Computed values

At the r²SCAN+rVV10 level, Sr2Ag2BiAs in Pmmn, orthorhombic shows a volume per atom of 27.0 Å^3/atom. At the r²SCAN+rVV10 with HSE06 band edges level, cubic ScF3(110) on rhombohedral AlF3(10-14) shows an Ev(ScF3) - Ev(AlF3) of 0.478 eV and an Ec(ScF3) - Ec(AlF3) of -1.48 eV. According to r²SCAN, Ni3Al2B2 in Cmmm has a magnitude of the B quadrupole coupling constant of 0.902 MHz and a maximum boron nuclear quadrupole resonance (NQR) frequency of 0.469 MHz. At the r²SCAN level, Sc2MgAu3 in P4/mmm, tetragonal shows an interband part of Im ε(ω) at a photon energy of 3 eV of 7.3 and an interband part of Im ε(ω) at a photon energy of 5 eV of 5.8.